Simulation summary

Task: estimate the r²SCAN+U result for Ag2NiPdO4 (space group P2/m) (at 600 K).
Answer: median mean free path of heat-carrying phonons 16 nm, median group velocity of heat-carrying phonons 3.0 km s⁻¹ and thermal-conductivity-weighted median phonon lifetime 5.0 ps

Task: estimate the r²SCAN result for RbNpWO6 (space group Imma).
Answer: electron effective mass along a 1.0 m_0, effective mass of electrons along the crystallographic c axis 1.3 m_0 and electron effective mass along the b axis 2.4 m_0